Computed values

rhombohedral lithium barium thorium germanide (Li2BaTh3Ge4) (R-3m, rhombohedral) / r²SCAN / volume of the conventional unit cell (hexagonal axes): 789.0 Å³ / number of atoms in the cell: 30 / volume per atom: 26.30 Å³
trigonal bismuth chloride (BiCl3) (P-31m, trigonal) / PET-OMAD-S+D3(BJ) (machine-learned potential) / volume of the conventional unit cell (8 atoms): 230.4 Å³ / volume per atom: 28.80 Å³
CrF2 (P21/c) / LDA / volume of the conventional unit cell: 72.60 Å³ / number of formula units Z: 2
cubic cesium indium fluoride (Cs3InF6) (Fm-3m, cubic) / WC / volume of the conventional unit cell: 903.7 Å³ / number of formula units Z: 4
Hf4RhIn (P4/mmm) / vdW-DF2 / volume of the conventional unit cell: 131.1 Å³ / number of formula units Z: 1
tetragonal hafnium zirconium nitride (HfZr2N3) (I4/mmm, tetragonal) / PET-OMat-S (machine-learned potential) / volume of the conventional unit cell (12 atoms): 143.8 Å³
orthorhombic Co4HfZrSi3Ge (Amm2, orthorhombic) / LDA / volume of the conventional unit cell (20 atoms): 261.3 Å³ / volume per atom: 13.07 Å³
orthorhombic Ag2SnS2Te (Cmc21, orthorhombic) / AM05 / volume of the conventional unit cell: 640.8 Å³ / number of formula units Z: 4 / volume per atom: 26.70 Å³